Calculated properties

r2SCAN meta-GGA predicts that Fe₄Pt₅Zn (P4/mmm) has a plasma frequency of 6.47 eV, a Fermi velocity vF (rms) of 6.36 ×10⁵ m/s, a ρ0 × λ of 8.98 ×10⁻¹⁶ Ω m², a ħω_p,min of 6.05 eV, a max. plasma freq. of 6.67 eV and a ρ0λ along the best axis of 7.86 ×10⁻¹⁶ Ω m².
GGA-PBEsol predicts that InPbBi (Cm) has a N(E) within ~0.2 eV of EF of 0.509 states/eV per atom.
HSE06 hybrid DFT gives interstitial W (Wᵢ) diffusion in rhombohedral lithium metatantalate (R3c) (net charge +6) (remark: In r2SCAN a form with the displaced host atom further from the guest, or the host further rearranged, lies up to 0.2 eV below the lowest compact form; In r2SCAN the search met a form with two or more host atoms on other elements' sites, 3.4 eV under the path's top; The lowest form's or the saddle's largest moves, in the smaller cell and then in HSE06, add up to over 0.8 Å, so HSE06's value is less sure) a three-dimensional migration energy of 4.48 eV.
r2SCAN meta-GGA gives RuIrO4 (Cmmm) a cell volume per atom of 10.5 Å³ per atom.
r2SCAN+rVV10 predicts that the V-terminated V₃Si(111)/Cd(0001) interface has a work of separation of 2.31 J m⁻², an interfacial work of adhesion (bounded above by 2γ of the metal) of 0.92 J m⁻², an equilibrium wetting angle θeq of 0 ° and an interfacial separation of 2.01 Å.
r2SCAN+rVV10 gives BaYAlSe4 (P21/m) (remark: has imaginary modes; without LO-TO splitting) a highest-frequency Γ mode without LO–TO splitting of 411 cm⁻¹.
r2SCAN meta-GGA gives a neutral C vacancy in SnSi10C (Pm) (48-atom cell, from the pure elements) an E_form of -1.01 eV.
r2SCAN meta-GGA gives Tb₂Te₄O₁₁ (C2/c) a formation energy of -2.00 eV per atom.